Simulation summary

When Cu2CdSiS2Se2 (#5) is calculated with DFT (LDA) (remark: doubtful: it includes the strain energy of another functional's geometry), the formation energy from the elements is -0.46 eV per atom.
We ran DFT-r2SCAN on Pt2Cu (#139) and found that its formation energy from the elements is -0.11 eV per atom.